Calculations on Ta5Pt (C2/m) with r2SCAN yield an elastic constant (C44) of 94.2 GPa, an elastic constant (C55) of 86.4 GPa, an elastic constant (C66) of 88.2 GPa, an elastic constant (C15) of -8.5 GPa, an elastic constant (C25) of -0.2 GPa and an elastic constant (C35) of 16.0 GPa.
Calculations on Pd4Pt4Ga (I4/mmm) with r2SCAN yield a resistivity times mean free path along worst axis of 7.78 ×10⁻¹⁶ Ω m².
With r²SCAN+rVV10, we obtain for rhombohedral TaSe (R-3m) a net moment of 0.00 μB per atom.
Calculations on Hf4AlP (I422) with r2SCAN yield an elastic constant (C11) of 239 GPa, an elastic constant (C12) of 88.4 GPa, an elastic constant (C13) of 81.4 GPa, an elastic constant (C33) of 270 GPa, an elastic constant (C44) of 109 GPa and an elastic constant (C66) of 91.7 GPa.
Calculations on MgAu on a Ge(110) substrate with r²SCAN with HSE06 band edges (remark: this method failed its lab check) yield an electron barrier of 0.71 eV and a hole barrier of -0.05 eV.
With BSE on r²SCAN, we obtain for Ruddlesden–Popper Sr3Ti2O7 (I4/mmm) a linear dichroism of the O K edge of 1.25 Mb and a depth of the O K edge's first peak under the conduction band by the Bethe-Salpeter equation of 0.3 eV.
With r2SCAN, we obtain for Zr2CuAl3 (P63/mmc) a mean Bader charge (Zr) of 1.02 e, a mean Bader charge (Cu) of -1.62 e and a mean Bader charge (Al) of -0.14 e.
With PBEsol, we obtain for GeInF5 (C2/c) (on the lattice of GeBiF5) a theoretical band gap of 2.93 eV.
With vdW-DF-cx, we obtain for cubic Cs2AuBr (Fm-3m) a lowest optical phonon at the zone centre (negative if imaginary) of 56.88 cm⁻¹.
Calculations on the (100) facet of orthorhombic molybdenum disilicide (MoSi2) (Pnma) (outermost layer Si, subsurface Si and 2 Mo) with r2SCAN yield a surface energy of 2.49 J/m².
Calculations on a (101) surface slab of TaCu (about 10 Å thick ({221} on the underlying cubic axes), with Ni for the outermost Cu) with HSE06 yield a work function of 4.47 eV.
With r²SCAN+rVV10, we obtain for triclinic PdSeIBr (P-1) a field gradient Vzz (Se) of 43.8 ×10²¹ V/m², a field gradient's asymmetry (Se) of 0.06, a field gradient Vzz (I) of -35.6 ×10²¹ V/m², a field gradient's asymmetry (I) of 0.15, a quadrupole coupling size (I) of 592 MHz and a highest NQR line (I) of 177 MHz.
Calculations on cubic perovskite lead metagermanate with HSE06 yield a theoretical least direct gap of 3.01 eV, a theoretical band gap with spin-orbit coupling of 0.83 eV and a theoretical least direct gap with spin-orbit coupling of 2.95 eV. As measured, PbGeO3 (phase not stated) has an optical gap of 3.94 eV (powder, nanostructure, flower-like microstructures of nanorods 100-300 nm wide, optical absorption edge).
With r²SCAN shifted to the HSE06 gap, we obtain for BaSrV4N8 (P-31m) a theoretical onset above band gap of 0.10 eV, an onset of direct absorption at 10 per μm of 2.71 eV, a direct absorption at 589 nm of 0.00 per μm and an efficiency of an ideal solar cell 0.5 μm thick by direct absorption of 12.8 %.
With r²SCAN+rVV10, we obtain for triclinic C18H20CuN4O6 (P-1) an energy above hull of 265 meV/atom, a cohesive energy of 4.83 eV/atom and a density of 1.65 g/cm³.
Calculations on monoclinic Ac3AuO6 (P2/m) with r2SCAN yield a mean electron mass of 1.30 electron masses.
With HSE06, we obtain for SnLa2TiO6 (P21/c) a theoretical smallest direct gap of 2.062 eV.
With r2SCAN, we obtain for orthorhombic MgZn5Ga2 (Immm) an electrons per atom (filled shells, Zn 3d) of 10, a band centre from the Fermi level (filled shells, Zn 3d) of -7.75 eV, an electrons per atom (filled shells, Ga 4s) of 1.6, a band centre from the Fermi level (filled shells, Ga 4s) of -6.81 eV, an electrons per atom (filled shells, Ga 4p) of 3.5 and a band centre from the Fermi level (filled shells, Ga 4p) of -3.27 eV.
With r²SCAN+rVV10, we obtain for monoclinic Ba3As14 (P2_1/c) an energy above hull of 0.0 meV/atom, a cohesive energy of 3.48 eV/atom and a density of 5.12 g/cm³.
Calculations on W2OsB2 (Pnnm) with r2SCAN yield an interband ε2 (0.5 eV) of 107, an interband ε2 (0.75 eV) of 71, an interband ε2 (1 eV) of 58, an interband ε2 (1.25 eV) of 45, an interband ε2 (1.5 eV) of 34 and an interband ε2 (2 eV) of 28.
With r²SCAN with spin–orbit coupling, we obtain for tetragonal Ni2PdGa (P4/mmm) an orbital moments (spins along c, Ni) of 0.031 μB, an orbital moments (spins along c, Pd) of 0.004 μB and an orbital moments (spins along a, Ni) of 0.032 μB.
With r²SCAN shifted to the HSE06 gap, we obtain for triclinic KZn(HPO4)(H2PO4)·H2O (P-1) a refractive index at 589 nm (at 38° from a) of 1.52, a refractive index at 589 nm (at 24° from b) of 1.54 and a refractive index at 589 nm (at 58° from c) of 1.54.
Calculations on a PtSn2(111)/ScAl3(110) stack with r²SCAN+rVV10 yield a work of separation of 1.95 J/m², a shortest distance across of 2.58 Å and a contact potential of 0.746 eV.
Calculations on cubic Sr2AuSb (Fm-3m) with r2SCAN yield a density of 6.69 g/cm³ and a cohesive energy of 3.46 eV/atom.